BiCuIn₂ in R3m, no. 160 was studied in DFT (r2SCAN), where its atomic volume equals 25 Å³/atom.

Ba₂FO₃Sc in P4/nmm, no. 129 was studied in DFT (r2SCAN), where its electron effective mass mn* (density of states) equals 0.70 m_0, its conduction-band effective DOS at 300 K equals 1.5e+19 cm⁻³, its CB1–CB2 separation equals 0.56 eV, its mh equals 2.3 m_0, its DOS effective mass m*_DOS (holes) equals 4.3 m_0 and its effective density of states in the valence band at 300 K equals 2.3e+20 cm⁻³.

CrF₆NaZn in P3̄1c, no. 163 was studied in hybrid DFT (HSE06), where its calculated min. direct gap equals 6.01 eV.

Within DFT (r2SCAN), Zr2AlAs in Amm2 is found to have a mean Bader atomic volume of zirconium of 16.8 Å3, a mean Bader atomic volume of aluminum of 16.5 Å3 and a mean Bader atomic volume of arsenic of 25.4 Å3.

Within DFT (r2SCAN), GeMnOSe in P2₁/c, no. 14 is found to have an electron effective mass mn* (density of states) of 1.8 m_0, a conduction-band effective DOS at 300 K of 6.1e+19 cm⁻³, a spacing of the two lowest conduction bands in the spin channel of the CBM of 0.00 eV, a mh of 1.4 m_0, a DOS effective mass m*_DOS (holes) of 2.6 m_0 and an effective density of states in the valence band at 300 K of 1.1e+20 cm⁻³.

BaBeSi in Pnma was studied in PET-OMAD-S (machine-learned potential), where its atomic volume equals 25 Å³/atom.

Within hybrid DFT (HSE06), a neutral missing S atom (v_S) in Cd₃SSe₃Zn in Pm, no. 6 (32-atom supercell, referenced to the pure elements) (remark: doubtful: it includes the strain energy of another functional's geometry) is found to have an E_f of 2.9 eV.

Within r²SCAN with HSE06 band edges, Ti on Ta's site in InTa(PO4)2(SO4) in Cc (remark: further charges may be stable) is found to have an emission linewidth at 300 K for electron capture by the 0 charge state of 0.79 eV.